We ran r2SCAN+U and HSE06 on SrFe₃O(PO₄)₃ in P2₁/m and found that its static relative permittivity is 10.
When SiN in Pnnm is calculated with r2SCAN+D3(BJ), the static relative permittivity is 8.
When InGa₇O₁₂ in P1̄ is calculated with DFT-r2SCAN, the static relative permittivity is 11.
When KBiW₂O₈ in I4̄ (at the lattice parameters of AgBiW₂O₈) is calculated with DFT-PBEsol, the static relative permittivity is 24.
When MgVSiO₅ in P1 is calculated with r2SCAN+U and HSE06, the static relative permittivity is 14.
When monazite-type SrCrO₄ is calculated with DFT-r2SCAN, the static relative permittivity is 9.
When BNbO4 in I-4 is calculated with DFT-PBEsol, the static relative permittivity is 5.
When Y3VO5(OH)3 in P21/m is calculated with r2SCAN+U and HSE06, the static relative permittivity is 12.